Crystal; Space group; Theory; Remark; Result
CuNi5; #123; DFT (r2SCAN); -; magnetic moment 3.34 μB/formula unit
Co2Ni3; #12; DFT (PBEsol); -; net magnetic moment per f.u. 5.20 Bohr magnetons
PdSeO4; C2/c; DFT (r2SCAN); -; total spin moment 0.00 μB per formula unit
AlFeMnZn; #47; DFT-LDA; another spin order may be lower; total magnetic moment 4.50 μB/formula unit